Computed values

## W0.5B0.4Si0.1 glass
r²SCAN results
remark: a learned potential made the glass
harmonic lattice specific heat C_V at 100 K: 0.102 J/g·K
harmonic lattice specific heat C_V at 150 K: 0.138 J/g·K
harmonic lattice specific heat C_V at 200 K: 0.164 J/g·K
harmonic lattice specific heat C_V at 250 K: 0.184 J/g·K
harmonic lattice specific heat C_V at 300 K: 0.198 J/g·K
harmonic lattice specific heat C_V at 400 K: 0.217 J/g·K

## NH4La(C2O4)(SO4)·H2O (space group P21/c)
r2SCAN+rVV10 results
electron effective mass m*: 5.60 m_0

## Sn2OH2 (space group C2/m)
r2SCAN+rVV10 results
crystal density: 5.193 g/cm^3
mean NN distance: 1.983 angstrom
unit-cell parameter a: 8.609 angstrom
lattice parameter b: 7.727 angstrom
unit-cell parameter c: 4.933 angstrom
lattice angle β of the conventional cell: 95.38 °

## As4Hf3Ni3Pd (space group No. 6)
r²SCAN results
resistivity–mean free path product along the worst axis: 227 ×10⁻¹⁶ Ω m²

## MgSe3Te2Zn4 (space group No. 160)
rev-vdW-DF2 results
computed band-gap energy: 0.49 eV

## CoCrIr6 (space group No. 123)
r2SCAN + spin-orbit coupling results
m_L(Co) with spins along the c direction: 0.093 μ_B
orbital magnetic moment of chromium with spins along [110]: 0.055 μ_B

## AgAl2V (space group No. 123), (110)-oriented surface, 7.8 Å slab
r²SCAN results
WF: 4.42 eV

## 4H-PbI2 (space group P63mc)
r2SCAN+rVV10 and r2SCAN results
electron Fröhlich coupling constant: 2.18
electron polaron binding energy: 29 meV
polaron mass for electrons: 0.59 m_0
Fröhlich coupling constant α for holes: 3.46
binding energy of the hole polaron: 48 meV
h⁺ polaron eff. mass: 2.0 m_0

## Ag2HgGeTeSe3 (space group Cm)
r2SCAN+rVV10 results
remark: without LO-TO splitting
highest Γ-point phonon frequency: 271 1/cm

## Cr6Si6Y (space group No. 38)
r²SCAN results
E_form: -0.25 eV per atom

## Co2MoRh (space group No. 38)
r²SCAN results
electric field gradient V_zz at Rh: 3.16 ×10²¹ V/m²
Rh quadrupolar asymmetry parameter η_Q: 0.75

## amorphous B0.6Hf0.4O1.7–monolayer MoTe2 interface
r2SCAN with hybrid band edges results
remark: a learned potential made the glass; this method failed its lab check
conduction-edge offset (B0.6Hf0.4O1.7 minus MoTe2): 2.137 eV
valence-edge offset (barrier for holes from MoTe2 into B0.6Hf0.4O1.7): 4.378 eV

## Au2Zn (space group No. 139)
r²SCAN results
E_form: -0.17 eV per atom

## BP5Si3 (space group No. 12)
r2SCAN+rVV10 results
volume per atom: 17.2 A^3/atom

## AuBa2Pt (space group No. 38), under 1.5 GPa pressure
r²SCAN results
volume per atom: 30.5 A^3/atom

## Ti4SnS8 (space group R-3m)
r²SCAN results
magnetic moment: 0.09 μB/atom

## Heusler AlPd2Zr (space group No. 225)
r²SCAN results
average QTAIM atomic volume of Pd: 21.3 Å3
average QTAIM atomic volume of Zr: 12.9 Å3
average QTAIM atomic volume of Al: 10.6 Å3

## rock-salt BiY
r2SCAN+rVV10, at 300 K with vibrations results
r2SCAN volume at 300 K including vibrational effects: 31.47 A^3/atom

## F6Mg2NaTl (space group No. 123)
r²SCAN results
shortest Mg–F distance: 1.93 angstrom
shortest Na–F distance: 2.73 angstrom
shortest Tl–F distance: 2.82 angstrom

## CuMnS4Zn2 (space group No. 121)
r²SCAN results
volume magnetization μ_0M: 0.30 T
spin polarization at the Fermi level: 100 %

## corundum-type O3Rh2
r²SCAN results
m_e* in the ab plane: 2.6 m_0
effective mass of electrons along the crystallographic c axis: 1.9 m_0

## Hg3CdS4 (space group I-42m), La on Hg's site, site 4d at 0 0.5 0.25, in the growth that favours it most
r2SCAN+rVV10 with HSE06 band edges results
formation energy (E_F = E_g/2): 0.69 eV

## CdGa3Sr (space group No. 119)
r²SCAN results
density of electronic states at ε_F: 0.23 per eV per atom

## BaZr3O4F6 (space group Fm-3m)
r²SCAN results
average QTAIM atomic volume of Ba: 21.3 Å3
average QTAIM atomic volume of Zr: 9.6 Å3
average QTAIM atomic volume of O: 11.3 Å3
average QTAIM atomic volume of F: 12.0 Å3